La2AgAu3In4 (P-4m2, #115) by r2SCAN → ħω_p 4.67 eV, RMS Fermi velocity 6.07 ×10⁵ m/s, ρλ 14.8 ×10⁻¹⁶ Ω m², minimum plasma frequency 4.15 eV, largest principal plasma frequency 4.91 eV, ρ × λ (best axis) 13.1 ×10⁻¹⁶ Ω m²
TaCo2B2 (P2_1/m, #11) by r2SCAN → ħω_p 3.18 eV, RMS Fermi velocity 2.88 ×10⁵ m/s, ρλ 15.3 ×10⁻¹⁶ Ω m², minimum plasma frequency 2.68 eV, largest principal plasma frequency 3.65 eV, ρ × λ (best axis) 13.7 ×10⁻¹⁶ Ω m²
Bi3Sb2 (Cm, #8) by r2SCAN+rVV10 → ħω_p 0.81 eV, RMS Fermi velocity 4.54 ×10⁵ m/s, ρλ 368 ×10⁻¹⁶ Ω m², minimum plasma frequency 0.72 eV, largest principal plasma frequency 0.92 eV, ρ × λ (best axis) 288 ×10⁻¹⁶ Ω m²
TiRhSn (P6_3/mmc, #194) by r2SCAN → ħω_p 3.37 eV, RMS Fermi velocity 3.99 ×10⁵ m/s, ρλ 18.7 ×10⁻¹⁶ Ω m², minimum plasma frequency 3.36 eV, largest principal plasma frequency 3.38 eV, ρ × λ (best axis) 17.4 ×10⁻¹⁶ Ω m²
Ce2Zn5Sn (Cmcm, #63) by r2SCAN → ħω_p 2.38 eV, RMS Fermi velocity 2.79 ×10⁵ m/s, ρλ 29.0 ×10⁻¹⁶ Ω m², minimum plasma frequency 1.50 eV, largest principal plasma frequency 3.26 eV, ρ × λ (best axis) 16.8 ×10⁻¹⁶ Ω m²
Fe3PdPt12 (P4/mmm, #123) by r2SCAN → ħω_p 4.71 eV, RMS Fermi velocity 4.33 ×10⁵ m/s, ρλ 10.9 ×10⁻¹⁶ Ω m², minimum plasma frequency 3.89 eV, largest principal plasma frequency 5.07 eV, ρ × λ (best axis) 9.56 ×10⁻¹⁶ Ω m²
ZrCuSiAs (P4/nmm, #129) by r2SCAN → ħω_p 3.34 eV, RMS Fermi velocity 6.81 ×10⁵ m/s, ρλ 31.5 ×10⁻¹⁶ Ω m², minimum plasma frequency 2.09 eV, largest principal plasma frequency 3.81 eV, ρ × λ (best axis) 25.3 ×10⁻¹⁶ Ω m²
NiAu2Sn2 (I41/amd) by r2SCAN → ħω_p 6.21 eV, RMS Fermi velocity 8.24 ×10⁵ m/s, ρλ 11.5 ×10⁻¹⁶ Ω m², minimum plasma frequency 5.12 eV, largest principal plasma frequency 6.69 eV, ρ × λ (best axis) 10.4 ×10⁻¹⁶ Ω m²